Compound & Space group & Method & Result \\
\hline
orthorhombic Ge1 O1 & Pca2$_{1}$ & r²SCAN+rVV10 & elastic modulus c$_{44}$ 15.2 GPa; elastic modulus c$_{55}$ 42.1 GPa; elastic modulus c$_{66}$ 7.4 GPa \\
hexagonal B1 Nd1 Ni4 & P6/mmm & r²SCAN & elastic modulus c$_{11}$ 270 GPa; elastic modulus c$_{12}$ 108 GPa; elastic modulus c$_{13}$ 106 GPa; elastic modulus c$_{33}$ 299 GPa; elastic modulus c$_{44}$ 69.6 GPa \\